## trigonal Bi2Cs3Br9, oxygen-for-bromine substitution (O(Br)), site 3e at 0.5 0 0, in the growth that favours it most
r2SCAN+rVV10 with HSE06 band edges results
E_f(q = -1, EF = E_VBM): 2.95 eV

## ZnAgPO4 in P2_1/c, oxygen vacancy defect (Vac(O)), site 4e at 0.35 0.67 0.12, in the growth that favours it most
r2SCAN with HSE06 band edges results
remark: further charges may be stable
E_f(q = 0, EF = E_VBM): 2.91 eV

## Ta3N5 in Cmcm, S on N's site, site 8f at 0 0.05 0.12, in equilibrium with the phases into which the crystal would decompose
r2SCAN with HSE06 band edges results
remark: further charges may be stable
E_f(q = 0, EF = E_VBM): 1.88 eV

## In4As3P in Pmm2, interstitial hydrogen atom (H(i)), in the growth that favours it most
r2SCAN+rVV10 with HSE06 band edges results
E_f(q = +1, EF = E_VBM): 1.07 eV
E_f(q = 0, EF = E_VBM): 1.70 eV
E_f(q = -1, EF = E_VBM): 2.93 eV